Computed values

| formula | space group | case | method | result |
|---|---|---|---|---|
| CaF6GaLi | P-31c | - | DFT-r2SCAN | square root of the per-axis mean-square displacement (MSD) of Li at 0 K 0.086 Å; square root of the per-axis mean-square displacement (MSD) of Ca at 0 K 0.049 Å; square root of the per-axis mean-square displacement (MSD) of Ga at 0 K 0.039 Å; square root of the per-axis mean-square displacement (MSD) of F at 0 K 0.064 Å |
| CrV5 | Cmmm | - | DFT-r2SCAN | intermediate principal plasma energy normalized to the largest 0.85; solar absorption efficiency of a flat surface 37 %; visible light transmittance of a film 10 nm thick 18 %; −ε1/ε2 at 633 nm 0.00; optical reflectance for 633 nm light 53 %; polarization contrast in reflectance at 633 nm 3 points |
| Ge4MnRu | I4/mcm | - | DFT-r2SCAN | ρλ along the worst axis 105 ×10⁻¹⁶ Ω m² |
| Nb3Rh | Pm-3n | +1.5% biaxial strain in the (001) plane | DFT-r2SCAN | density 9.098 g/cc; nearest-neighbor distance averaged over all atoms 2.660 Å; shortest Nb–X distance (X in the first shell) 2.551 Å; distance from Nb to its farthest first-shell neighbor 3.188 Å; strain perpendicular to the (001) plane -0.875 % |